| Crystal | Symmetry | Case | Theory | Result |
|---|---|---|---|---|
| Al₁₈Ta₂Mg₃ | Fd-3m | - | r2SCAN | lattice vibrational entropy at 50 K 30 J/(mol K); lattice vibrational entropy at 100 K 152 J/(mol K); lattice vibrational entropy at 200 K 414 J/(mol K); lattice vibrational entropy at 298 K 610 J/(mol K); lattice vibrational entropy at 600 K 987 J/(mol K); lattice vibrational entropy at 1000 K 1276 J/(mol K) |
| beta-Cr₂N | P-31m | -2.4% uniaxial strain along [0001] | PBEsol+DMFT | linear specific heat coefficient γ 11.619 mJ/(mol K²) |
| Ti2Fe2Cu2GaAl | P-4m2 | - | r2SCAN | E above hull 60 meV per atom; cohesive energy per atom 4.37 eV per atom; total DOS at the Fermi energy 0.59 per eV per atom; bare Sommerfeld coefficient 11.20 mJ/(mol K²); mass density 6.81 g/cc |
| MnCuTeS | R3m | - | r2SCAN | E above hull 77 meV per atom; cohesive energy per atom 3.62 eV per atom; total DOS at the Fermi energy 0.49 per eV per atom; bare Sommerfeld coefficient 4.60 mJ/(mol K²); mass density 4.99 g/cc; E_form (SOC) -0.527 eV per atom |